First-principles data

BaAuSeF [Cmme]; r²SCAN; r²SCAN-calculated energy gap at 300 K 1.85 eV